Computed values

We ran r2SCAN+rVV10 on CrNbRuSe₆ (chromium niobium ruthenium selenide) (P1̄, No. 2) and found that its unit cell volume (Z = 4) is 765.0 Å³ and its volume per atom is 21.25 Å³.

When Mo₂Pb₉S₄ (molybdenum lead sulfide) (P3̄m1, No. 164) is calculated with r2SCAN+rVV10, the unit cell volume (Z = 1) is 378.3 Å³.

We ran r2SCAN on the Fe-Co-Zn compound FeCoZn (I4mm, No. 107) and found that its unit cell volume (Z = 2) is 72.54 Å³.

We ran SCAN on Hf3ZrN (Pm-3m) and found that its unit cell volume is 90.32 Å³ and its number of atoms in the cell is 5.

We ran r2SCAN on Cu₅AlO₄ (copper aluminum oxide) (R3̄m, No. 166) and found that its unit cell volume (hexagonal axes, Z = 12) is 1357 Å³.

We ran r2SCAN on LaPdGe (lanthanum palladium germanide) (P4/nmm, No. 129) and found that its unit cell volume is 137.8 Å³ and its number of formula units Z is 2.

We ran PBEsol on A15 V₃Co and found that its unit cell volume is 96.71 Å³ and its number of formula units Z is 2.

We ran PBE on MnFe₄B₂P (I4/mcm, No. 140) and found that its unit cell volume (32 atoms) is 307.8 Å³ and its volume per atom is 9.620 Å³.

We ran r2SCAN+rVV10 on the Sr-Ir-Zn compound Sr₃IrZn₃ (C2/m, No. 12) and found that its unit cell volume is 742.3 Å³ and its number of formula units Z is 4.

When the Ta-Mo compound TaMo₂ (Fd3̄m, No. 227) is calculated with r2SCAN, the unit cell volume is 406.3 Å³ and the number of formula units Z is 8.

We ran r2SCAN+rVV10 on Ti₂N₂O (C2/m, No. 12) and found that its unit cell volume is 216.0 Å³, its number of formula units Z is 4 and its volume per atom is 10.80 Å³.

We ran r2SCAN+U on NaTi2(P2O7)2 (P1) and found that its unit cell volume is 264.4 Å³ and its number of formula units Z is 1.

We ran PBEsol on Ga₂S₂Te (I4₁md, No. 109) and found that its unit cell volume is 504.2 Å³ and its number of atoms in the cell is 20.

We ran PBE on Al₅P₄As (Imm2, No. 44) and found that its unit cell volume is 427.3 Å³ and its number of formula units Z is 2.

When the Fe-Ni compound FeNi₇ (C2/m, No. 12) is calculated with PBEsol, the unit cell volume is 167.8 Å³ and the number of formula units Z is 2.

We ran r2SCAN+rVV10 on Cs₃CuS₂ (cesium copper sulfide) (R3̄c, No. 167) and found that its unit cell volume (hexagonal axes, 36 atoms) is 1365 Å³.

We ran PBE on the Mo-Ni compound Mo₂Ni (Fm3̄m, No. 225) and found that its unit cell volume (Z = 4) is 190.1 Å³.

When AuIn2 (I4/mcm) is calculated with HSE03, the unit cell volume is 268.5 Å³ and the number of formula units Z is 4.

We ran r2SCANh on Ca₇(CN₂)₃F₈ (R3̄m, No. 166) and found that its unit cell volume (hexagonal axes, 72 atoms) is 1009 Å³ and its volume per atom is 14.01 Å³.

When Ti2Pt2Ni2InAl (P-4m2) is calculated with vdW-DF3-opt2, the unit cell volume (8 atoms) is 117.4 Å³.

We ran r2SCAN+U on CsCuMo₃O₁₀ (cesium copper molybdenum oxide) (P2₁/m, No. 11) and found that its unit cell volume (Z = 2) is 440.7 Å³.

When AcReO₄F₂ (P1, No. 1) is calculated with r2SCAN, the unit cell volume is 139.9 Å³, the number of formula units Z is 1 and the volume per atom is 17.49 Å³.

When the Zr-Fe-Co compound ZrFeCo (Imma, No. 74) is calculated with r2SCAN, the unit cell volume is 173.2 Å³ and the number of atoms in the cell is 12.

When 3R-MoSe2 (R3m) is calculated with HSE06+D3, the unit cell volume (hexagonal axes) is 181.2 Å³ and the number of formula units Z is 3.

When C49 HfGe₂ is calculated with r2SCAN, the unit cell volume is 212.6 Å³ and the number of formula units Z is 4.

We ran PBEsol on LuCo₂BGe (I4mm, No. 107) and found that its unit cell volume is 125.3 Å³, its number of atoms in the cell is 10 and its volume per atom is 12.53 Å³.

When InGa₂As₃ (indium gallium arsenide) (C222₁, No. 20) is calculated with r2SCAN, the unit cell volume (Z = 4) is 589.0 Å³.

We ran PET-MAD-S 1.6 (machine-learned potential) on TaVO₅ (tantalum vanadium oxide) (I4mm, No. 107) and found that its unit cell volume is 236.7 Å³, its number of formula units Z is 2 and its volume per atom is 16.91 Å³.

We ran r2SCAN on Ru₂Co₃Si₁₀ (ruthenium cobalt silicide) (R3̄m, No. 166) and found that its unit cell volume (hexagonal axes) is 603.8 Å³ and its number of formula units Z is 3.

When Hf₄Ta₅C₆ (hafnium tantalum carbide) (Cm, No. 8) is calculated with r2SCAN, the unit cell volume (Z = 2) is 405.0 Å³.

We ran r2SCAN on TlTaSe₃ (thallium tantalum selenide) (Pnma, No. 62) and found that its unit cell volume (20 atoms) is 533.5 Å³ and its volume per atom is 26.68 Å³.

We ran r2SCAN on ZrCo2B2 (I4/mmm) and found that its unit cell volume (10 atoms) is 102.1 Å³.